{"formula": "C6H18Cl2CoN18O4", "sg": "P1", "xc": "r2SCAN+rVV10", "volume [Å³ per atom]": 9.0}
{"formula": "magnesium niobium vanadium oxide MgNb4VO12", "sg": "P1", "xc": "r2SCAN+U shifted to the HSE06 gap", "calculated onset above band gap [eV]": 0.07, "onset of direct absorption at 10 per μm [eV]": 2.02, "direct absorption at 589 nm [per μm]": 12, "efficiency of an ideal solar cell 0.5 μm thick by direct absorption [%]": 26.9}
{"formula": "Mg2SnPbS2Se2", "sg": "Cm", "case": "-2% uniaxial strain along [001]", "xc": "PBE0-1/3", "calculated band gap [eV]": 2.53}
{"formula": "SrTiO3", "sg": "P63/mmc", "xc": "DFT-r2SCAN", "hole mass (in the ab plane) [m_e]": 1.3, "hole mass (along c) [m_e]": 3.9}